Compound	Symmetry	Functional	Result
Sr2TiIrO6	C2/m, no. 12	r2SCAN	d_NN(Ti–O) 1.95 Å; d_NN(Ir–O) 1.99 Å; d_NN(Sr–O) 2.60 Å
Sr2C3	Fdd2, no. 43	r2SCAN	minimum C–C interatomic distance 1.33 Å; d_NN(Sr–C) 2.69 Å
K3SmHo2Te6	C2/m, no. 12	r2SCAN+rVV10	d_NN(Ho–Te) 3.08 Å; d_NN(Sm–Te) 3.13 Å; d_NN(K–Te) 3.45 Å
(H3O)UO2(HSeO3)(SeO4)	P21/c, no. 14	r2SCAN+rVV10	d_NN(H–O) 0.98 Å; d_NN(Se–O) 1.63 Å; d_NN(U–O) 1.77 Å